Simulation summary

Task: estimate the DFT (r2SCAN) result for cubic Y5Se6S2 (No. 212).
Answer: ρ 4.29 g/cc, signed distance to the hull of all other phases (positive above) 107 meV per atom, E_coh 5.27 eV/atom and density of states at the Fermi energy 0.54 per eV per atom

Q: What does DFT (r2SCAN) give for Be2ZnP2 (P-4m2)?
A: The ρ is 3.24 g/cc, the signed distance to the hull of all other phases (positive above) is 5 meV per atom and the E_coh is 3.48 eV/atom.